DFT results

## S6SbTl3Tm2 (C2/m)
r²SCAN+rVV10 results
formation energy from the elements: -1.29 eV/atom